First-principles data

According to HSE06+D3, BaSnS3 (Pnma) has an enthalpy of formation of -1.39 eV/atom.
At the DFT-PBEsol level, Zn2Sn2BiAsSb2 (P1) (+2.4% uniaxial strain along [001], other dimensions held) shows a D(E) averaged from about 0.2 eV below to about 0.2 eV above E_F of 0.053 states/eV per atom, a strain energy E_s of 4.208 meV per atom and an axial stress under uniaxial loading (tensile positive) of 1.888 GPa.
At the r2SCAN+rVV10 level, orthorhombic PbSe3 (Pnma, no. 62) shows a ratio of absorption cross-section to particle volume for a small sphere suspended in water at wavelengths of 400 to 700 nm of 8.6 μm²/μm³ and a ratio of absorption cross-section to particle volume for a small sphere suspended in water at wavelengths of 700 to 1350 nm of 2.7 μm²/μm³.
At the r2SCAN+rVV10 level, monoclinic Bi4La3Sr (P2/c, no. 13) shows an enthalpy of formation of -1.18 eV/atom.